Crystal; Space group; System; Functional; Result
Hf2CN; R-3m, rhombohedral; -; PBEsol, harmonic; "ratio of the lowest phonon gap's upper edge to its lower (1 if there is no gap) by PBEsol 1.99; zero-point energy by PBEsol 64.4 meV per atom; vibrational entropy at 298 K by PBEsol 83.6 J/(mol K)"
Sc2Au; Pnma; element: Au; PBEsol, harmonic; "ratio of the lowest phonon gap's upper edge to its lower (1 if there is no gap) by PBEsol 1.22; zero-point energy by PBEsol 28.3 meV per atom; vibrational entropy at 298 K by PBEsol 109.5 J/(mol K); mean frequency of Au's vibrations by PBEsol 82 cm⁻¹; mean force constant of Au by PBEsol 96 N/m; root-mean-square displacement of Au along one axis at 0 K by PBEsol 0.0348 Å"